Simulation summary

formula, space group, system, measured, theory, remark, result
PbAlO4B, Pnma, evaluated at temperature T = 300 K, -, r2SCAN meta-GGA, -, lattice thermal conductivity along the a axis 4.0 W/m·K; b-direction phonon thermal conductivity kph 6.6 W/m·K; phonon thermal conductivity parallel to c 4.6 W/m·K
V2ScSr3O9, P-3m1, -, -, r2SCAN+U, -, "K/μ 1.77; longitudinal elastic wave velocity (vl) 7.72 km s⁻¹; transverse speed of sound 4.39 km s⁻¹; average sound speed v_avg 4.88 km s⁻¹; θD 635 K; κL,min 1.8 W/m·K"
ZnTl2F4, I4/mmm, (001) plane strained biaxially by -2%, -, HSE06 hybrid DFT, -, calculated min. direct gap 4.789 eV; median energy of optical transitions 8.728 eV; strain energy per atom 3.765 meV per atom; average in-plane stress (tensile positive) -1.591 GPa
β-Ga2O3, -, Sn–vacancy complex (Sn_Ga–V_Ga), -, HSE06 hybrid DFT, Sn_Ga–v_Ga(+2) can rearrange into a lower defect; the host may rearrange around Sn_Ga–v_Ga(+2); Sn_Ga–v_Ga can rearrange into a lower defect, metastable transition level ε(1+/2+) measured from the VBM 1.41 eV; metastable transition level ε(1+/2+) measured down from the CBM 2.77 eV
Co2RuGeSi2, Amm2, +1% [001] uniaxial strain, -, HSE06 hybrid DFT, -, density of states N(E) averaged over approximately EF ± 0.2 eV 0.193 states/eV per atom; near-EF spin polarization 19.64 %; maximum local spin moment 1.239 Bohr magnetons
BaCoOS, Cmcm, -, -, r2SCAN meta-GGA, -, hydrostatic pressure coefficient of the energy gap -22.7 meV/GPa; calculated volumetric deformation potential of the energy gap 1.54 eV; calculated volume deformation potential of the minimum direct band gap 1.58 eV; d ln M/d ln V 0.24; modulus of hydrostatic compression 67.8 GPa
orthorhombic Bi2Se3, Pnma, "Pb on Bi's site, site 4c at 0.01 0.25 0.17", -, DD-RSH-CAM, -, transition level ε(1-/1+) measured from the VBM 0.50 eV; transition level ε(1-/1+) measured down from the CBM 0.96 eV
AlAs, -, "+3% [110] uniaxial strain, lateral dimensions fixed", "unstrained AlAs (zincblende, F-43m): static permittivity 10.1 (300 K)", r2SCAN meta-GGA, -, static dielectric constant 10.5
V6PdGe, Pm-3, -, -, r2SCAN meta-GGA, -, intensity reflection coefficient at 450 nm 59 %; intensity reflection coefficient at 550 nm 63 %; intensity reflection coefficient at 633 nm 64 %; intensity reflection coefficient at 650 nm 64 %
Al2GaAs2Sb, Imm2, (010) plane strained biaxially by +1.2%, -, DFT (PBEsol), without LO-TO splitting, top zone-centre optical mode 341 cm⁻¹
In5P3S3(101) slab, Cm, -, -, r2SCAN+rVV10, -, surface energy per unit area 0.75 J/m^2
Cu2CoO3, Pmmn, -, -, r2SCAN+U, -, rms atomic displacement of copper per Cartesian direction at 0 K 0.041 Å; rms atomic displacement of cobalt per Cartesian direction at 0 K 0.042 Å; rms atomic displacement of oxygen per Cartesian direction at 0 K 0.056 Å